formula  space group  functional  resistivity times mean free path along worst axis [×10⁻¹⁶ Ω m²]
orthorhombic La2PdPt2Sn3Y  Amm2, #38  r2SCAN  50.5
orthorhombic B6Nb3Ta2  Cmmm, #65  r2SCAN  14.9